| crystal | space group | method | calculated band gap [eV] |
|---|---|---|---|
| Ba₃Zn₂P₄ (barium zinc phosphide) | C2/m | r2SCAN+rVV10 | 0.00 |